DFT results

Task: estimate the r²SCAN result for MgCu2SiSSe3 in Cm (biaxially strained by -1.6% in the (001) plane).
Answer: mean electron effective mass 0.19 electron masses

Task: estimate the r²SCAN result for HfTiGe2C4 in P3m1 (remark: doubtful).
Answer: mean electron effective mass 0.76 electron masses

Q: What does PBEsol+U give for Mg3HgS3Se in Amm2?
A: The mean electron effective mass is 0.17 electron masses.

Q: What does GGA-PBEsol give for Ba2LaTaS6 in R-3?
A: The mean electron effective mass is 0.42 electron masses.

Task: estimate the r2SCAN+U+rVV10 result for CrI2Cl in C2/m.
Answer: mean electron effective mass 2.00 electron masses

Task: estimate the HSE06 with spin-orbit coupling where it matters result for TlErSe2 in R-3m (remark: without spin-orbit coupling).
Answer: mean electron effective mass 0.79 electron masses

Q: What does r²SCAN give for Mg2ZrSiO6 in R3?
A: The mean electron effective mass is 1.74 electron masses.

Q: What does r2SCAN+U give for CoGaCrO4 in P4122?
A: The mean electron effective mass is 1.70 electron masses.